Computed values

Y₂AlCrO₆ (P2₁/c, monoclinic) | r²SCAN+U | density 5.53 g/cm³ | energy above competing phases 3 meV/atom
K₂Mn₅O₁₀ (C2/m, monoclinic) | r²SCAN+U | density 4.36 g/cm³